Calculated properties

Within DFT-r2SCAN, triclinic Bi4MgO8 (bismuth magnesium oxide) (P1, No. 1) (remark: signs depend on the cell's orientation) is found to have a 31 component of the linear electro-optic tensor r of 1.21 pm/V, a 13 component of the linear electro-optic tensor r of 1.13 pm/V, a 43 component of the linear electro-optic tensor r of 1.00 pm/V, a 51 component of the linear electro-optic tensor r of -0.99 pm/V, a 63 component of the linear electro-optic tensor r of -0.93 pm/V and a 32 component of the linear electro-optic tensor r of 0.55 pm/V.
orthorhombic C2H2O4Pb (lead diformate) (P212121, No. 19) was studied in r2SCAN and r2SCAN+rVV10 (remark: signs depend on the cell's orientation), where its 63 component of the linear electro-optic tensor r equals 1.26 pm/V, its 52 component of the linear electro-optic tensor r equals 0.43 pm/V and its 41 component of the linear electro-optic tensor r equals -0.31 pm/V.